First-principles data

Task: estimate the PET-MAD-S 1.6 (machine-learned potential) result for Sr4S3 (R-3m).
Answer: unit cell volume (hexagonal axes) 668.4 Å³ and number of formula units Z 3

Task: estimate the PET-OMAD-S (machine-learned potential) result for PdCoSi2 (P21/m).
Answer: unit-cell volume (Z = 2) 103.6 Å³ and volume per atom 12.94 Å³

Q: What does r²SCAN give for La2YGe2 (P4/mbm)?
A: The unit cell volume is 280.8 Å³, the number of formula units Z is 2 and the volume per atom is 28.08 Å³.

Task: estimate the PBEsol result for RuCoZnGe (F-43m).
Answer: volume of the unit cell (Z = 4) 197.5 Å³

Q: What does r²SCAN give for Hf2Ta2VAlC4 (P63/mmc)?
A: The unit cell volume (20 atoms) is 253.4 Å³.

Q: What does r²SCAN give for YSc2S3 (P-3m1)?
A: The unit-cell volume is 112.8 Å³ and the number of atoms in the cell is 6.

Q: What does r²SCAN give for LiVOsPb (F-43m)?
A: The cell volume V (16 atoms) is 248.2 Å³.

Task: estimate the HSE06 result for InAs2O6 (P63).
Answer: unit-cell volume (36 atoms) 532.8 Å³

Task: estimate the EAM (force field) result for CoCu2 (C2/m).
Answer: unit cell volume 138.9 Å³ and number of atoms in the cell 12

Q: What does PBEsol give for LaLuO3 (R-3c)?
A: The volume of the unit cell (hexagonal axes, 30 atoms) is 427.6 Å³.

Q: What does PBEsol give for SrV2O6 (P-31m)?
A: The unit cell volume is 113.0 Å³ and the number of atoms in the cell is 9.

Q: What does r2SCAN+rVV10 give for Cd3Mg2STe4 (R3m)?
A: The unit cell volume (hexagonal axes, 30 atoms) is 958.5 Å³ and the volume per atom is 31.95 Å³.